Computed values

r2SCAN run on Hf8C3N2 in C2/m, (111) surface finished: specific surface energy = 2.32 J/m2
r2SCAN+rVV10 run on Cd5Te4S in Imm2, (152) surface finished: specific surface energy = 0.39 J/m2
HSE12 run on RhCu₅ in R32, No. 155, (101̄0) surface plane, 3.8 Å film (remark: doubtful: it includes the strain energy of another functional's geometry) finished: specific surface energy = 1.65 J/m2
r2SCAN run on MgGe(PO₄)₂ in C2/m, No. 12, (112̄) surface plane, top layer 2 O, then PO₂ finished: specific surface energy = 0.67 J/m2
r2SCAN run on Zr₂OsIrSb₂ in P4̄m2, No. 115, (100) surface plane finished: specific surface energy = 1.63 J/m2
r2SCAN run on V₂MoCr in Fm3̄m, No. 225, (110) surface plane, 6.3 Å film finished: specific surface energy = 3.08 J/m2
r2SCAN+rVV10 run on LaMg₂Bi₂ in P3̄m1, No. 164, (112̄1) surface plane finished: specific surface energy = 0.59 J/m2
r2SCAN run on β-MgPd₃ in Pm3̄m, No. 221, (111) surface plane, top layer MgPd₃, then MgPd₃ finished: specific surface energy = 1.37 J/m2